Calculated properties

When a tetragonal Zr2Ni (211)/cubic KBr (100) junction is calculated with r2SCAN+rVV10, the shortest nearest-neighbour distance across the interface is 2.94 Å and the potential step due to the interface dipole is 2.11 eV. When P63/mmc Be(0001) on I41/a BaAu2O4(110) is calculated with r2SCAN+rVV10, the shortest nearest-neighbour distance across the interface is 1.50 Å and the potential step due to the interface dipole is 0.05 eV. When a cubic TaC (100)/cubic Ar (111) junction is calculated with r2SCAN+rVV10, the shortest nearest-neighbour distance across the interface is 3.50 Å and the potential step due to the interface dipole is 0.47 eV. We ran r2SCAN+rVV10 on a rhombohedral Y2C (0001)/cubic GeTe (111) junction and found that its shortest nearest-neighbour distance across the interface is 2.98 Å and its potential step due to the interface dipole is -0.43 eV.